crystal	space group	method	(ρλ)_avg over directions [10⁻¹⁶ Ω m²]	basal-plane ρλ [10⁻¹⁶ Ω m²]	ρλ figure of merit for c-axis transport [10⁻¹⁶ Ω m²]	Poisson's ratio (Voigt–Reuss–Hill average)	vL (polycrystal) [km s⁻¹]	S-wave velocity of the polycrystalline material [km s⁻¹]
TaSiC₂	No. 156	GGA-PBEsol	13.47	14.55	11.74	0.292	6.555	3.551
PdPtSn₂	No. 164	r²SCAN	9.989	8.133	18.38	0.361	4.047	1.889
WCu₂Pt	No. 123	GGA-PBEsol	6.830	5.501	13.23	0.425	4.210	1.520
WIr2Cu	P4/mmm	GGA-PBEsol	5.919	5.143	8.483	0.292	5.020	2.720